{"compound": "EuPdP", "space_group": "P63/mmc", "method": "r2SCAN", "net moment per formula unit [μB]": 6.67}
{"compound": "LaBiNi2O6", "space_group": "C2/m, monoclinic", "method": "r2SCAN+rVV10", "net moment per formula unit [μB]": 0.00}
{"compound": "AcCu2Al5", "space_group": "Immm, orthorhombic", "method": "r2SCAN", "net moment per formula unit [μB]": 0.00}
{"compound": "Ba2SrZrH2O4", "space_group": "P21/c, monoclinic", "method": "r2SCAN", "net moment per formula unit [μB]": 0.00}
{"compound": "FePtNi4", "space_group": "P2/m, monoclinic", "method": "HSE06", "remark": "another spin order may be lower", "net moment per formula unit [μB]": 7.26}
{"compound": "Ag3Zn4", "space_group": "P63/m, hexagonal", "method": "r2SCAN", "net moment per formula unit [μB]": 0.00}
{"compound": "Li5Pd6Pb6", "space_group": "R-3, rhombohedral", "method": "r2SCAN", "net moment per formula unit [μB]": 0.00}
{"compound": "NaBi2Te4", "space_group": "R-3m, rhombohedral", "method": "r2SCAN+rVV10", "net moment per formula unit [μB]": 0.00}